First-principles data

| Compound | Symmetry | Theory | Interband ε$_2$ at 0.5 eV | Interband ε$_2$ at 0.75 eV | Interband ε$_2$ at 1 eV | Interband ε$_2$ at 1.25 eV | Interband ε$_2$ at 1.5 eV | Interband ε$_2$ at 2 eV |
|---|---|---|---|---|---|---|---|---|
| AgSn$_2$SrZn | I-4m2 | r2SCAN meta-GGA | 11 | 16 | 11 | 22 | 21 | 16 |
| Ge$_2$Hf$_3$ | P4/mbm | r2SCAN meta-GGA | 47 | 36 | 29 | 18 | 19 | 15 |